| Formula | Space group | Functional | Result |
|---|---|---|---|
| cubic SrF₂ | - | PW91 | volume of the unit cell 200.6 Å³; number of atoms in the cell 12; volume per atom 16.71 Å³ |
| ZnCdMg₂SeS₃ | #8 | r2SCAN+D3(BJ) | volume of the unit cell (16 atoms) 366.8 Å³; volume per atom 22.93 Å³ |
| Ti-V-Ir compound TiV₄Ir₅ | #51 | DFT-r2SCAN | volume of the unit cell (Z = 4) 557.2 Å³; volume per atom 13.93 Å³ |
| famatinite-type In3GaAs4 | I-42m | DFT (LDA) | volume of the unit cell 414.4 Å³; number of atoms in the cell 16 |
| K2GeBr6 | P21/c | DFT-PBE | volume of the unit cell 604.0 Å³; number of atoms in the cell 18; volume per atom 33.55 Å³ |
| CH3BCl5NSi | P21/m | r2SCAN+D3(BJ) | volume of the unit cell 429.2 Å³; number of formula units Z 2 |
| Ag₂CsPS₄ | #5 | r2SCAN+rVV10 | volume of the unit cell 396.3 Å³; number of formula units Z 2; volume per atom 24.77 Å³ |
| V₂Ni₂Se₃S₃ | #6 | DFT-r2SCAN | volume of the unit cell 166.6 Å³; number of atoms in the cell 10 |
| Nb₂CP | #194 | DFT-r2SCAN | volume of the unit cell 109.3 Å³; number of formula units Z 2 |
| RuAgO₄ (ruthenium silver oxide) | #2 | DFT-r2SCAN | volume of the unit cell 149.0 Å³; number of atoms in the cell 12 |
| Ca3Mg3In2 | P-62m | DFT-PBEsol | volume of the unit cell (8 atoms) 228.7 Å³ |
| GeSiC₂ | #122 | HSEsol | volume of the unit cell 174.2 Å³; number of formula units Z 4; volume per atom 10.89 Å³ |
| HfAg3 | P63/mmc | PET-OMat-S (machine-learned potential) | volume of the unit cell (Z = 4) 302.2 Å³; volume per atom 18.89 Å³ |
| ordered ZnS₀.₅Te₀.₅ | #156 | DFT-PBE | volume of the unit cell (8 atoms) 196.6 Å³; volume per atom 24.57 Å³ |
| Ti2W3 | C2/m | DFT-PBEsol | volume of the unit cell (10 atoms) 156.3 Å³; volume per atom 15.63 Å³ |
| Dy4CoCd | F-43m | DFT-r2SCAN | volume of the unit cell 2368 Å³; number of formula units Z 16 |
| Sr₂MnFeO₆ (strontium manganese iron oxide) | #123 | r2SCAN+U | volume of the unit cell 224.6 Å³; number of formula units Z 2 |
| TcKH₂Br₈ | #2 | r2SCAN+rVV10 | volume of the unit cell (Z = 1) 357.0 Å³ |
| La-Au compound LaAu₅ | #191 | PET-OMat-S (machine-learned potential) | volume of the unit cell (6 atoms) 129.1 Å³ |
| Na₂TbDyTe₄ (sodium terbium dysprosium telluride) | #10 | r2SCAN+rVV10 | volume of the unit cell 248.3 Å³; number of formula units Z 1 |
| Fe₃CoN₄ (iron cobalt nitride) | #215 | PET-OMat-S (machine-learned potential) | volume of the unit cell 75.71 Å³; number of formula units Z 1 |
| CsHS | #11 | DFT (LDA) | volume of the unit cell (Z = 2) 158.2 Å³ |
| Sc-Mo-Ga compound Sc₂MoGa₅ | #107 | PET-OMat-S (machine-learned potential) | volume of the unit cell (16 atoms) 273.3 Å³ |
| ThCr2Si2-type Ni2KSe2 | I4/mmm | SevenNet-l3i5 (machine-learned potential) | volume of the unit cell (10 atoms) 204.3 Å³ |
| VNbO4 | C2/m | DFT-PBEsol | volume of the unit cell 297.8 Å³; number of atoms in the cell 24; volume per atom 12.41 Å³ |
| Ag2NiO2F | P-3m1 | PBE+U | volume of the unit cell 145.8 Å³; number of atoms in the cell 12; volume per atom 12.15 Å³ |
| NiSnN₂ (nickel tin nitride) | #156 | DFT-PBE | volume of the unit cell 52.31 Å³; number of formula units Z 1 |
| SnMg₂SiAs₄ | #82 | DFT (LDA) | volume of the unit cell 397.6 Å³; number of formula units Z 2; volume per atom 24.85 Å³ |
| Y-Ni-Cu compound YNi₂Cu₄ | #139 | DFT-r2SCAN | volume of the unit cell (Z = 2) 186.2 Å³ |
| anti-K2NiF4-type Ba₄As₂O | - | r2SCANh | volume of the unit cell 460.0 Å³; number of formula units Z 2 |
| Zn₂Ga₂O₅ (zinc gallium oxide) | #160 | DFT-r2SCAN | volume of the unit cell (hexagonal axes, Z = 3) 294.0 Å³ |
| Zn₂PtNiSr₄N₂ | #139 | DFT-r2SCAN | volume of the unit cell (Z = 2) 436.2 Å³ |